{"compound": "PbSe2", "space_group": "I4/mcm", "method": "r2SCAN+rVV10", "EFG V_zz (Pb) [×10²¹ V/m²]": 2.91, "EFG asymmetry (Pb)": 0.00, "EFG V_zz (Se) [×10²¹ V/m²]": 49.4, "EFG asymmetry (Se)": 0.08}
{"compound": "Ca3Cu2Si4", "space_group": "C2/m", "method": "r2SCAN meta-GGA", "EFG V_zz (Cu) [×10²¹ V/m²]": 5.36, "EFG asymmetry (Cu)": 0.41, "Cu NQCC (absolute value) [MHz]": 28.5, "highest-frequency Cu NQR line [MHz]": 14.7}
{"compound": "NbWSi", "space_group": "Pnma", "method": "r2SCAN meta-GGA", "EFG V_zz (Si) [×10²¹ V/m²]": -1.64, "EFG asymmetry (Si)": 0.99}
{"compound": "elpasolite Cs2KScCl6", "space_group": "Fm-3m", "method": "r2SCAN+rVV10", "EFG V_zz (Cs) [×10²¹ V/m²]": 0.00, "EFG V_zz (K) [×10²¹ V/m²]": 0.00, "EFG V_zz (Sc) [×10²¹ V/m²]": 0.00, "EFG V_zz (Cl) [×10²¹ V/m²]": 4.22, "EFG asymmetry (Cl)": 0.00, "Cl NQCC (absolute value) [MHz]": 8.34}
{"compound": "CsSnSbSe3", "space_group": "P21/m", "method": "r2SCAN+rVV10", "EFG V_zz (Cs) [×10²¹ V/m²]": -7.27, "EFG asymmetry (Cs)": 0.90, "Cs NQCC (absolute value) [MHz]": 0.603, "highest-frequency Cs NQR line [MHz]": 0.118, "EFG V_zz (Sn) [×10²¹ V/m²]": -10.9, "EFG asymmetry (Sn)": 0.07}
{"compound": "Sr2IrPt3Ge4", "space_group": "P-4m2", "method": "r2SCAN meta-GGA", "EFG V_zz (Sr) [×10²¹ V/m²]": 1.80, "EFG asymmetry (Sr)": 0.34, "Sr NQCC (absolute value) [MHz]": 13.3, "highest-frequency Sr NQR line [MHz]": 2.20}
{"compound": "TlIn3F10", "space_group": "Pmma", "method": "r2SCAN meta-GGA", "EFG V_zz (Tl) [×10²¹ V/m²]": -7.43, "EFG asymmetry (Tl)": 0.71}
{"compound": "VMoNiIr", "space_group": "Pmmm", "method": "r2SCAN meta-GGA", "EFG V_zz (Ni) [×10²¹ V/m²]": -1.89, "EFG asymmetry (Ni)": 0.01, "Ni NQCC (absolute value) [MHz]": 7.39, "highest-frequency Ni NQR line [MHz]": 3.69}
{"compound": "CsLiB2Br8", "space_group": "R-3", "method": "r2SCAN+rVV10", "EFG V_zz (Cs) [×10²¹ V/m²]": 1.57, "EFG asymmetry (Cs)": 0.00, "Cs NQCC (absolute value) [MHz]": 0.131, "highest-frequency Cs NQR line [MHz]": 0.028, "EFG V_zz (Li) [×10²¹ V/m²]": 0.00, "EFG V_zz (B) [×10²¹ V/m²]": -0.123}
{"compound": "Sr3In2O5F2", "space_group": "I4/mmm", "method": "r2SCAN meta-GGA", "EFG V_zz (In) [×10²¹ V/m²]": 11.0, "EFG asymmetry (In)": 0.00, "In NQCC (absolute value) [MHz]": 204, "highest-frequency In NQR line [MHz]": 34.1, "EFG V_zz (F) [×10²¹ V/m²]": 0.70, "EFG asymmetry (F)": 0.00}
{"compound": "GeSb4S7", "space_group": "P21/m", "method": "r2SCAN+rVV10", "EFG V_zz (Ge) [×10²¹ V/m²]": -8.23, "EFG asymmetry (Ge)": 0.05, "Ge NQCC (absolute value) [MHz]": 39.0, "highest-frequency Ge NQR line [MHz]": 6.50}
{"compound": "C5H9Br3O2", "space_group": "P21/m", "method": "r2SCAN+rVV10", "EFG V_zz (O) [×10²¹ V/m²]": -18.4, "EFG asymmetry (O)": 0.85, "O NQCC (absolute value) [MHz]": 11.4, "highest-frequency O NQR line [MHz]": 3.09}
{"compound": "GdFeON", "space_group": "Pca21", "method": "r2SCAN meta-GGA", "EFG V_zz (Gd) [×10²¹ V/m²]": -15.5, "EFG asymmetry (Gd)": 0.53, "Gd NQCC (absolute value) [MHz]": 475, "highest-frequency Gd NQR line [MHz]": 248, "EFG V_zz (Fe) [×10²¹ V/m²]": 6.61, "EFG asymmetry (Fe)": 0.98}
{"compound": "TiCoP", "space_group": "Pnma", "method": "r2SCAN meta-GGA", "EFG V_zz (Ti) [×10²¹ V/m²]": -2.26, "EFG asymmetry (Ti)": 0.03, "Ti NQCC (absolute value) [MHz]": 13.5, "highest-frequency Ti NQR line [MHz]": 2.89, "EFG V_zz (Co) [×10²¹ V/m²]": 1.43, "EFG asymmetry (Co)": 0.71}
{"compound": "Cs2NaSc3F12", "space_group": "R-3m", "method": "r2SCAN meta-GGA", "EFG V_zz (Cs) [×10²¹ V/m²]": 1.46, "EFG asymmetry (Cs)": 0.00, "Cs NQCC (absolute value) [MHz]": 0.121, "highest-frequency Cs NQR line [MHz]": 0.026, "EFG V_zz (Na) [×10²¹ V/m²]": 0.80, "EFG asymmetry (Na)": 0.00}
{"compound": "PdAgAuAl", "space_group": "P4mm", "method": "r2SCAN meta-GGA", "EFG V_zz (Al) [×10²¹ V/m²]": 0.12, "EFG asymmetry (Al)": 0.00, "Al NQCC (absolute value) [MHz]": 0.417, "highest-frequency Al NQR line [MHz]": 0.125}
{"compound": "Y5Nb2O12", "space_group": "C2/m", "method": "r2SCAN meta-GGA", "EFG V_zz (Nb) [×10²¹ V/m²]": -6.46, "EFG asymmetry (Nb)": 0.23, "Nb NQCC (absolute value) [MHz]": 50.0, "highest-frequency Nb NQR line [MHz]": 8.30}
{"compound": "La3Pt4Ge2", "space_group": "C2/m", "method": "r2SCAN meta-GGA", "EFG V_zz (Ge) [×10²¹ V/m²]": 5.94, "EFG asymmetry (Ge)": 0.28, "Ge NQCC (absolute value) [MHz]": 28.2, "highest-frequency Ge NQR line [MHz]": 4.66}
{"compound": "BaZnZr2N4", "space_group": "Cmcm", "method": "r2SCAN meta-GGA", "EFG V_zz (Ba) [×10²¹ V/m²]": 9.35, "EFG asymmetry (Ba)": 0.95, "Ba NQCC (absolute value) [MHz]": 53.4, "highest-frequency Ba NQR line [MHz]": 30.4, "EFG V_zz (Zn) [×10²¹ V/m²]": -4.32, "EFG asymmetry (Zn)": 0.91}
{"compound": "SmPd2As2", "space_group": "I4/mmm", "method": "r2SCAN meta-GGA", "EFG V_zz (As) [×10²¹ V/m²]": 14.5, "EFG asymmetry (As)": 0.00, "As NQCC (absolute value) [MHz]": 109, "highest-frequency As NQR line [MHz]": 54.4}
{"compound": "Ti5Nb2", "space_group": "C2/c", "method": "r2SCAN meta-GGA", "EFG V_zz (Nb) [×10²¹ V/m²]": -3.44, "EFG asymmetry (Nb)": 0.37, "Nb NQCC (absolute value) [MHz]": 26.6, "highest-frequency Nb NQR line [MHz]": 4.38}
{"compound": "RhPtZnIn", "space_group": "Pmmm", "method": "r2SCAN meta-GGA", "EFG V_zz (In) [×10²¹ V/m²]": 4.05, "EFG asymmetry (In)": 0.61, "In NQCC (absolute value) [MHz]": 75.6, "highest-frequency In NQR line [MHz]": 12.2}
{"compound": "Y5Cu2Ga", "space_group": "I4/mcm", "method": "r2SCAN meta-GGA", "EFG V_zz (Cu) [×10²¹ V/m²]": -3.53, "Cu NQCC (absolute value) [MHz]": 18.8, "highest-frequency Cu NQR line [MHz]": 9.61}
{"compound": "TiGeAs", "space_group": "P4/nmm", "method": "r2SCAN meta-GGA", "EFG V_zz (Ti) [×10²¹ V/m²]": -0.48, "EFG asymmetry (Ti)": 0.00, "Ti NQCC (absolute value) [MHz]": 2.89, "highest-frequency Ti NQR line [MHz]": 0.620, "EFG V_zz (Ge) [×10²¹ V/m²]": -11.5, "EFG asymmetry (Ge)": 0.00}
{"compound": "AgGaP2Se6", "space_group": "P-31c", "method": "r2SCAN+rVV10", "EFG V_zz (Ag) [×10²¹ V/m²]": -1.99, "EFG asymmetry (Ag)": 0.00, "EFG V_zz (Ga) [×10²¹ V/m²]": -1.27, "EFG asymmetry (Ga)": 0.00, "Ga NQCC (absolute value) [MHz]": 5.25, "highest-frequency Ga NQR line [MHz]": 2.62}
{"compound": "CsNaPtSb2", "space_group": "Cmcm", "method": "r2SCAN+rVV10", "EFG V_zz (Cs) [×10²¹ V/m²]": -3.53, "EFG asymmetry (Cs)": 0.88, "Cs NQCC (absolute value) [MHz]": 0.293, "highest-frequency Cs NQR line [MHz]": 0.058, "EFG V_zz (Na) [×10²¹ V/m²]": 0.85, "EFG asymmetry (Na)": 0.69}
{"compound": "LaInO3", "space_group": "R-3c", "method": "r2SCAN meta-GGA", "EFG V_zz (La) [×10²¹ V/m²]": 20.7, "EFG asymmetry (La)": 0.00, "La NQCC (absolute value) [MHz]": 103, "highest-frequency La NQR line [MHz]": 22.1, "EFG V_zz (In) [×10²¹ V/m²]": 3.07, "EFG asymmetry (In)": 0.00}
{"compound": "HfSbTe", "space_group": "Immm", "method": "r2SCAN+rVV10", "EFG V_zz (Hf) [×10²¹ V/m²]": -11.2, "EFG asymmetry (Hf)": 0.89, "Hf NQCC (absolute value) [MHz]": 911, "highest-frequency Hf NQR line [MHz]": 179, "EFG V_zz (Sb) [×10²¹ V/m²]": 27.0, "EFG asymmetry (Sb)": 0.34}
{"compound": "K3Be2PaO6", "space_group": "P-3m1", "method": "r2SCAN meta-GGA", "EFG V_zz (O) [×10²¹ V/m²]": -1.88, "EFG asymmetry (O)": 0.53, "O NQCC (absolute value) [MHz]": 1.17, "highest-frequency O NQR line [MHz]": 0.333}
{"compound": "C16H13BN2", "space_group": "P21", "method": "r2SCAN+rVV10", "EFG V_zz (B) [×10²¹ V/m²]": 2.84, "EFG asymmetry (B)": 0.34, "B NQCC (absolute value) [MHz]": 2.78, "highest-frequency B NQR line [MHz]": 1.42}
{"compound": "NaGd2RuO6", "space_group": "P21/c", "method": "r2SCAN meta-GGA", "EFG V_zz (Na) [×10²¹ V/m²]": 0.51, "EFG asymmetry (Na)": 0.70, "Na NQCC (absolute value) [MHz]": 1.28, "highest-frequency Na NQR line [MHz]": 0.690, "EFG V_zz (Gd) [×10²¹ V/m²]": -18.1, "EFG asymmetry (Gd)": 0.77}
{"compound": "Ba2Mn(PO4)2", "space_group": "P21/c", "method": "r2SCAN+U", "EFG V_zz (Mn) [×10²¹ V/m²]": 3.36, "EFG asymmetry (Mn)": 0.66, "Mn NQCC (absolute value) [MHz]": 26.8, "highest-frequency Mn NQR line [MHz]": 7.51}